With rVV10, we obtain for Bi4Se3STe2 (Pm) an electron effective mass of 0.12 m_e.
With r2SCAN+rVV10, we obtain for Br1 H1 Rb2 S1 (P2_1/m) an electron effective mass of 0.40 m_e.
With r²SCAN, we obtain for Au1 Na1 S3 (C2/c) an electron effective mass of 0.54 m_e.
Calculations on LaAlP2O6 (R-3m) (at 5 GPa) with r2SCAN+D4 (remark: doubtful) yield an electron effective mass of 5.42 m_e.
With r2SCAN+rVV10, we obtain for Cl1 Po1 Sb1 (P3m1) an electron effective mass of 0.13 m_e.
With r2SCAN+rVV10, we obtain for Cl3 Rh1 Se6 (R-3c) an electron effective mass of 1.40 m_e.
With r2SCAN+rVV10, we obtain for Np1 Ra2 S6 (P4_2/nmc) an electron effective mass of 3.70 m_e.
With r²SCAN, we obtain for Al1 Ga1 N3 Y1 (P6_3mc) an electron effective mass of 0.24 m_e.
With r2SCAN+rVV10, we obtain for C5H7Br3N2 (P2_1/c) an electron effective mass of 5.80 m_e.
Calculations on O5 U1 V1 (Pbcm) with r2SCAN+U yield an electron effective mass of 1.10 m_e.
Calculations on RbMnTiSe3 (P21/m) with r2SCAN+rVV10 yield an electron effective mass of 1.30 m_e.
Calculations on La2 S6 Sc1 Ti1 (P2_1/c) with r²SCAN yield an electron effective mass of 2.60 m_e.
Calculations on Cu1 F11 Na1 Zr2 (P-1) with r²SCAN yield an electron effective mass of 49.00 m_e.
With r2SCAN+rVV10, we obtain for ordered Mg0.75Hg0.25Cl2 (R-3m) an electron effective mass of 0.50 m_e.
With r²SCAN, we obtain for Ge1 Mg2 O4 (C2/m) an electron effective mass of 0.35 m_e.
Calculations on TlGaI4 (P21/c) with r2SCAN+rVV10 yield an electron effective mass of 1.50 m_e.
Calculations on C5H6N2O2S (P-1) with r2SCAN+rVV10 yield an electron effective mass of 2.60 m_e.
With SCAN, we obtain for Ti2SnZrS8 (P3m1) an electron effective mass of 0.92 m_e.
Calculations on Cd3 Ge1 O5 (P4/nmm) with r²SCAN yield an electron effective mass of 0.22 m_e.
With SCAN+rVV10, we obtain for Cl8 Cs2 Hg2 Pd1 (C2/m) (in the unit cell of Rb2PdHg2Cl8) an electron effective mass of 1.86 m_e.
With HSE06+D3, we obtain for ordered Bi2Se0.5S0.5Te2 (Pm) an electron effective mass of 0.19 m_e.
Calculations on I2 Se1 (Fd-3m) with r2SCAN+rVV10 yield an electron effective mass of 0.20 m_e.
Calculations on B2 C8 Hg1 N8 (P-3m1) (at 0.5 GPa) with r2SCAN+D3(BJ) yield an electron effective mass of 1.25 m_e.
Calculations on Cu2Zn(SO3)2·2H2O (P2_1/c) with r²SCAN yield an electron effective mass of 1.30 m_e.